DFT results

Calculations on kermesite (Sb2OS2) (space group P-1) with r2SCAN+rVV10 yield a vibrational entropy S_vib at T = 50 K of 21.5 J/(mol K), a vibrational entropy S_vib at T = 100 K of 56.5 J/(mol K), a vibrational entropy S_vib at T = 200 K of 114.5 J/(mol K), a vibrational entropy S_vib at T = 298 K of 156.5 J/(mol K), a vibrational entropy S_vib at T = 600 K of 237.5 J/(mol K) and a vibrational entropy S_vib at T = 1000 K of 300.0 J/(mol K).
Calculations on palladium platinum sulfide (PdPt4S8) (space group R-3m) with r2SCAN yield a vibrational entropy S_vib at T = 50 K of 40 J/(mol K), a vibrational entropy S_vib at T = 100 K of 117 J/(mol K), a vibrational entropy S_vib at T = 200 K of 264 J/(mol K), a vibrational entropy S_vib at T = 298 K of 373 J/(mol K), a vibrational entropy S_vib at T = 600 K of 586 J/(mol K) and a vibrational entropy S_vib at T = 1000 K of 750 J/(mol K).